Calculated properties

[r²SCAN] PbCdSe₂ in P3m1: conventional cell volume (4 atoms) = 134.9 Å³
[r²SCAN+rVV10] GaAl₃SeTe₅ in Pm: conventional cell volume = 290.8 Å³, number of formula units Z = 1, volume per atom = 29.08 Å³
[r²SCAN+rVV10] TlAgCdSe₂ in Pnma: conventional cell volume = 509.4 Å³, number of atoms in the cell = 20
[GGA-PBE] rock-salt KCl in Fm-3m: conventional cell volume (8 atoms) = 256.3 Å³
[r²SCAN] MgZn₃S₂Se₂ in Pmm2: conventional cell volume = 175.2 Å³, number of atoms in the cell = 8
[HSE06+D3] MgTe₂O₅ in Pbcn: conventional cell volume = 449.0 Å³, number of atoms in the cell = 32
[r²SCAN+rVV10] Sr₃SnBi₃ in Pnma: conventional cell volume (Z = 4) = 1031 Å³
[PET-OMat-S (machine-learned potential)] Y₄ZnPdAu₂Al₈ in Cm: conventional cell volume = 619.3 Å³, number of formula units Z = 2
[GGA-PBEsol] Ag₂InAlSe₄ in Fmm2: conventional cell volume (32 atoms) = 819.9 Å³
[rVV10] As4SeS3Br4 in Cm: conventional cell volume (24 atoms) = 630.4 Å³, volume per atom = 26.27 Å³
[GGA-PBE] Re₂TcC in P6̄m2: conventional cell volume (4 atoms) = 49.72 Å³
[r²SCAN] FeRu4AlB2 in P-6m2: conventional cell volume (Z = 1) = 94.56 Å³
[r²SCAN] BaLa₄Si₃ in I4/mcm: conventional cell volume (Z = 4) = 943.4 Å³, volume per atom = 29.48 Å³
[PET-MAD-S 1.6 (machine-learned potential)] 2H-copper aluminum oxide in P6₃/mmc: conventional cell volume (Z = 2) = 79.38 Å³
[r²SCAN] FeSb2 in I4/mcm (remark: doubtful): conventional cell volume = 246.6 Å³, number of formula units Z = 4
[LDA] Y₂NF₂Br in P6̄m2: conventional cell volume = 199.2 Å³, number of formula units Z = 2, volume per atom = 16.60 Å³
[HSE] Ti₉SnO₂₀ in C2/m: conventional cell volume (Z = 2) = 630.0 Å³
[r²SCAN] Ag₅Zn₂Fe₃O₁₀ in C2/m: conventional cell volume (Z = 2) = 476.8 Å³
[revTPSS] cubic perovskite barium iridate: conventional cell volume = 65.10 Å³, number of atoms in the cell = 5, volume per atom = 13.02 Å³
[rMS-RPBEl] TaRh in P4/mmm: conventional cell volume = 31.10 Å³, number of atoms in the cell = 2
[GGA-PBEsol] RuCo3GeSi3 in R3: conventional cell volume (hexagonal axes) = 277.3 Å³, number of atoms in the cell = 24
[N12] Nb2CuAl3 in R-3m: conventional cell volume (hexagonal axes) = 264.4 Å³, number of atoms in the cell = 18
[LDA] ZrMoAl6 in P4/mmm: conventional cell volume = 123.2 Å³, number of atoms in the cell = 8, volume per atom = 15.40 Å³
[WC] W2IrNi in P4/mmm: conventional cell volume = 55.92 Å³, number of atoms in the cell = 4
[TM] HfPtO₄ in I4₁md: conventional cell volume (Z = 4) = 283.9 Å³
[r²SCAN] TiGeO₄ in I4̄m2: conventional cell volume (12 atoms) = 131.8 Å³
[r²SCAN] CaIrGaAl in C2/m: conventional cell volume = 315.0 Å³, number of atoms in the cell = 16
[r²SCAN] Sb2Si2O7 in C2/m: conventional cell volume (22 atoms) = 293.3 Å³
[r²SCAN] Dy₄GaSbS₉ in Aea2: conventional cell volume (Z = 8) = 2633 Å³
[GGA-PBEsol] InGaSb₂ in P3m1: conventional cell volume = 126.3 Å³, number of formula units Z = 1
[SevenNet-0 (machine-learned potential)] AuSnP in C2 (remark: doubtful: it relaxed to a cell whose proportions differ from the given one's by over 8%): conventional cell volume = 306.2 Å³, number of atoms in the cell = 12, volume per atom = 25.51 Å³
[r²SCAN] Ba₃Rh₉Zn₂In₄ in Cmmm: conventional cell volume (Z = 2) = 725.8 Å³, volume per atom = 20.16 Å³